[r2SCAN meta-GGA] Sc4CoIr in C2/c, #15: conventional cell volume (24 atoms) = 471.8 Å³, volume per atom = 19.66 Å³